formula & symmetry & method & permittivity at 633 nm (ε1) & permittivity at 633 nm (ε2) \\
\hline
Cu₄PtNb & F4̄3m & r2SCAN & 4.9 & 23 \\
Co₂N & Pnnm & r2SCAN & -4.7 & 27 \\
Sr2Pd4CuSb3 & P-4m2 & r2SCAN & -3.3 & 13 \\
Al₆HfLi & P4/mmm & r2SCAN & 5.1 & 33 \\
Ag₂Ca₂SrGe₂ & R3̄m & r2SCAN & 22 & 13 \\
AuScSi & Pnma & r2SCAN & 8.5 & 26 \\
SnGaKTe₃ & Cmcm & r2SCAN+rVV10 & 14 & 5.5 \\
ordered Ba₀.₅Sr₂.₅Au₂ & C2/m & r2SCAN & -7.6 & 6.4 \\
Zn₄Ag₂Mg₃ & C2/m & r2SCAN & -19 & 28 \\
Ni₂MnNb & P4/mmm & r2SCAN & 10 & 37 \\
Sc6C2Se3S & C2/m & r2SCAN & 9.8 & 3.6 \\
PdNi₂Te₆ & P3̄1m & r2SCAN+rVV10 & -15 & 22 \\
CuNi₂W & P4/mmm & r2SCAN & -10 & 23 \\
Zr₃C₂N & I4/mmm & r2SCAN & 4.3 & 7.0 \\
Zn₂AgLa & F4̄3m & r2SCAN & -13 & 15 \\
CuFeO & P4/nmm & r2SCAN & -0.09 & 9.9 \\
Ga₂Au₈Sc & C2/m & r2SCAN & -11 & 28 \\
La2AsS & R-3m & r2SCAN+rVV10 & 5.5 & 1.3 \\
ZnPt₂Rh & Cmmm & r2SCAN & -16 & 20 \\
Bi₂InZr₂ & P4/mbm & r2SCAN+rVV10 & 5.5 & 23 \\
Ir₂Ta₂La & I4/mmm & r2SCAN & 6.9 & 21 \\
MnTa₅ & P4/mmm & r2SCAN & -1.6 & 23 \\
Cu₆MgCa₁₂ & Im3̄ & r2SCAN & -9.8 & 7.7 \\
GaCuPdMg₃Y₃ & P6̄ & r2SCAN & -3.3 & 20 \\
Cd₅AuLi₆ & Immm & r2SCAN & -21 & 13 \\
Ca3NiCu2Al6 & R-3m & r2SCAN & -10 & 17 \\
Ga₉Zn₂Sr₃ & Immm & r2SCAN & -2.5 & 29 \\
VNb₂B₆ & P6/mmm & r2SCAN & -13 & 16 \\
Au₅SiSb & P4/mmm & r2SCAN & -7.7 & 33 \\
In₄Ag₃PdBa₂ & P4̄m2 & r2SCAN & -13 & 13 \\
Sn₇Cu₂Ba₃ & Cmmm & r2SCAN & -6.3 & 17 \\
Cu₃NiBa₂Si₂ & P3m1 & r2SCAN & -4.3 & 10 \\